| formula | space group | method | result |
|---|---|---|---|
| Fm-3m VN(100) on Pm-3m YPd3(100) | - | r²SCAN+rVV10 | work of separation 2.45 J/m²; shortest distance across 2.12 Å; contact potential -0.98 eV |
| Bi2Rh2Sr | P21/m | DFT-r2SCAN | absorption of a small sphere in water (400 to 700 nm) 26 μm²/μm³; absorption of a small sphere in water (700 to 1350 nm) 6.6 μm²/μm³ |